1. Zn2VN3 (space group Cmc21), vanadium-on-Zn antisite: r2SCAN with HSE06 band edges (remark: further charges may be stable) ZPL (e⁻ capture at q = +3) 1.26 eV, Franck–Condon shift for electron capture at charge +3 0.29 eV, mean phonon energy ħω for electron capture at q = +3 79 meV, Huang–Rhys factor S (lower bound, electron capture, q = +3) 3.7, classical activation energy for non-radiative electron capture by a centre of charge +3 0.80 eV, free-to-bound emission peak (radiative electron capture, initial q = +3) 0.97 eV
2. Ba2NdSbO6 (space group R-3), W_Sb: r2SCAN with HSE06 band edges (remark: further charges may be stable) ZPL for capture of a valence-band hole (initial charge state 0) 4.11 eV, reorganisation energy λ for hole capture by a centre of charge 0 0.88 eV, mean phonon energy ħω for hole capture at q = 0 87 meV, lower limit of the Huang-Rhys parameter for hole capture at q = 0 10.1, classical hole capture barrier (q = 0) 2.98 eV, emission peak energy for radiative hole capture in charge state 0 3.24 eV
3. NaRhZrO4 (space group Imma), N_O, site 8h at 0 0.05 0.25: r2SCAN with HSE06 band edges ZPL for capture of a valence-band hole (initial charge state -1) 1.80 eV
4. Ge3SeS2 (space group P21/m), vanadium-on-Ge substitution, site 2e at 0.26 0.25 0.49: r2SCAN+rVV10 with HSE06 band edges (remark: further charges may be stable) ZPL for capture of a valence-band hole (initial charge state -2) 0.56 eV, reorganisation energy λ for hole capture by a centre of charge -2 0.11 eV, mean phonon energy ħω for hole capture at q = -2 34 meV, classical hole capture barrier (q = -2) 0.44 eV, emission peak energy for radiative hole capture in charge state -2 0.45 eV, 300 K emission peak width (FWHM) for capture of a VBM hole by the -2 charge state 0.19 eV
5. scandium carbodiimide (space group R-3c), Sc_i: r2SCAN with HSE06 band edges (remark: further charges may be stable) ZPL for capture of a valence-band hole (initial charge state +2) 2.71 eV, reorganisation energy λ for hole capture by a centre of charge +2 0.55 eV, mean phonon energy ħω for hole capture at q = +2 90 meV, lower limit of the Huang-Rhys parameter for hole capture at q = +2 6.2, emission peak energy for radiative hole capture in charge state +2 2.16 eV
6. PdGeSeS2 (space group C2/m), F_Se: r2SCAN+rVV10 with HSE06 band edges ZPL for capture of a valence-band hole (initial charge state 0) 1.15 eV, reorganisation energy λ for hole capture by a centre of charge 0 0.18 eV, mean phonon energy ħω for hole capture at q = 0 27 meV, lower limit of the Huang-Rhys parameter for hole capture at q = 0 6.6, classical hole capture barrier (q = 0) 1.30 eV, emission peak energy for radiative hole capture in charge state 0 0.97 eV
7. C18H12Lu2O14 (space group P-1), S_O, site 2i at 0.25 0.99 0.61: r2SCAN+rVV10 with HSE06 band edges ZPL (e⁻ capture at q = +1) 3.52 eV, Franck–Condon shift for electron capture at charge +1 0.75 eV, mean phonon energy ħω for electron capture at q = +1 77 meV, free-to-bound emission peak (radiative electron capture, initial q = +1) 2.77 eV, emission bandwidth at room temperature for electron capture by a center of charge +1 0.59 eV
8. B-ditantalum pentoxide (space group C2/c), Mn_Ta: r2SCAN with HSE06 band edges ZPL for capture of a valence-band hole (initial charge state -2) 2.90 eV, reorganisation energy λ for hole capture by a centre of charge -2 0.93 eV, mean phonon energy ħω for hole capture at q = -2 83 meV, lower limit of the Huang-Rhys parameter for hole capture at q = -2 11.2, classical hole capture barrier (q = -2) 1.05 eV, emission peak energy for radiative hole capture in charge state -2 1.97 eV
9. Ta2O3(TeO3)2 (space group P21/c), Tb_Te, site 4e at 0.46 0.06 0.83: r2SCAN with HSE06 band edges ZPL (e⁻ capture at q = 0) 3.37 eV, Franck–Condon shift for electron capture at charge 0 1.67 eV, mean phonon energy ħω for electron capture at q = 0 58 meV, Huang–Rhys factor S (lower bound, electron capture, q = 0) 28.6, classical activation energy for non-radiative electron capture by a centre of charge 0 0.43 eV, free-to-bound emission peak (radiative electron capture, initial q = 0) 1.70 eV
10. Y6WO12 (space group R-3), N_O, site 18f at 0.04 0.18 0.89: r2SCAN with HSE06 band edges ZPL (e⁻ capture at q = 0) 3.22 eV, Franck–Condon shift for electron capture at charge 0 1.43 eV, mean phonon energy ħω for electron capture at q = 0 56 meV, Huang–Rhys factor S (lower bound, electron capture, q = 0) 25.6, classical activation energy for non-radiative electron capture by a centre of charge 0 0.56 eV, free-to-bound emission peak (radiative electron capture, initial q = 0) 1.79 eV
11. sarabauite (CaSb10O10S6), V_S, site 8f at 0.2 0.48 0.97: r2SCAN with HSE06 band edges (remark: further charges may be stable; The perfect crystal gains by a distortion that a defect or a carrier set off in another calculation, so it is probably unstable at 0 K, and these numbers are for the undistorted form) ZPL for capture of a valence-band hole (initial charge state +1) 1.50 eV
12. alpha-phosphorus(V) nitride (space group C2/c), O_N, site 8f at 0.13 0.36 0.19: r2SCAN with HSE06 band edges ZPL for capture of a valence-band hole (initial charge state -1) 2.78 eV, reorganisation energy λ for hole capture by a centre of charge -1 1.60 eV, mean phonon energy ħω for hole capture at q = -1 63 meV, lower limit of the Huang-Rhys parameter for hole capture at q = -1 25.5, emission peak energy for radiative hole capture in charge state -1 1.19 eV
13. β-SrCN2 (space group R-3m), interstitial Sr: r2SCAN with HSE06 band edges (remark: further charges may be stable) ZPL (e⁻ capture at q = +2) 2.23 eV, Franck–Condon shift for electron capture at charge +2 1.48 eV, mean phonon energy ħω for electron capture at q = +2 25 meV, classical activation energy for non-radiative electron capture by a centre of charge +2 0.09 eV, free-to-bound emission peak (radiative electron capture, initial q = +2) 0.75 eV, emission bandwidth at room temperature for electron capture by a center of charge +2 0.68 eV
14. Rb2Pd3Se4 (space group Fddd), As_Se: r2SCAN+rVV10 with HSE06 band edges ZPL (e⁻ capture at q = 0) 0.84 eV, Franck–Condon shift for electron capture at charge 0 0.21 eV, mean phonon energy ħω for electron capture at q = 0 15 meV, Huang–Rhys factor S (lower bound, electron capture, q = 0) 14.5, classical activation energy for non-radiative electron capture by a centre of charge 0 0.46 eV, free-to-bound emission peak (radiative electron capture, initial q = 0) 0.63 eV
15. perovskite KMgF3 (space group Pm-3m), interstitial H: r2SCAN with HSE06 band edges ZPL for capture of a valence-band hole (initial charge state 0) 6.46 eV, reorganisation energy λ for hole capture by a centre of charge 0 5.00 eV, mean phonon energy ħω for hole capture at q = 0 24 meV, lower limit of the Huang-Rhys parameter for hole capture at q = 0 207.2, classical hole capture barrier (q = 0) 0.11 eV, emission peak energy for radiative hole capture in charge state 0 1.46 eV
16. MgAgAs-type TiPtGe, N_Ge: r2SCAN with HSE06 band edges ZPL (e⁻ capture at q = -1) 0.88 eV, Franck–Condon shift for electron capture at charge -1 0.11 eV, free-to-bound emission peak (radiative electron capture, initial q = -1) 0.77 eV, emission bandwidth at room temperature for electron capture by a center of charge -1 0.17 eV